As4 Hf1 Ni1 Pd3 Ti1 Zr1 (Pm) | r²SCAN | nearest-neighbour Ni–As distance: 2.38 Å | nearest-neighbour Pd–As distance: 2.49 Å | nearest-neighbour Ti–As distance: 2.49 Å | nearest-neighbour Hf–As distance: 2.71 Å | nearest-neighbour Zr–As distance: 2.74 Å
In1 Mg1 Pd2 (Fm-3m) | r²SCAN | nearest-neighbour Mg–Pd distance: 2.78 Å | nearest-neighbour Pd–In distance: 2.78 Å
Ca3 La2 O12 Sb2 Sr1 (P1) | r²SCAN | nearest-neighbour Sb–O distance: 1.98 Å | nearest-neighbour Ca–O distance: 2.27 Å | nearest-neighbour La–O distance: 2.39 Å | nearest-neighbour Sr–O distance: 2.49 Å
jeremejevite (Al6(BO3)5F3) | r²SCAN | nearest-neighbour B–O distance: 1.36 Å | nearest-neighbour Al–F distance: 1.81 Å
In1 Si2 Sr2 (P4/mbm) | r²SCAN | NN Si–Si separation: 2.36 Å | nearest-neighbour In–Si distance: 3.00 Å | nearest-neighbour Sr–Si distance: 3.26 Å
Hf3 Mn1 Se8 (R-3m) | r²SCAN+rVV10 | nearest-neighbour Mn–Se distance: 2.55 Å | nearest-neighbour Hf–Se distance: 2.65 Å
K2AuCl4 (P4/mmm) | r²SCAN+rVV10 | nearest-neighbour Au–Cl distance: 2.43 Å | nearest-neighbour K–Cl distance: 3.21 Å
Zr2Rh3Ir3 (Pmmm) | r²SCAN | NN Ir–Ir separation: 2.78 Å | nearest-neighbour Zr–Ir distance: 2.78 Å | nearest-neighbour Zr–Rh distance: 2.78 Å